orthorhombic AcSi₂P₂N₇(010) surface (space group Pmn2₁, No. 31) by r2SCAN => surface ionization energy 5.00 eV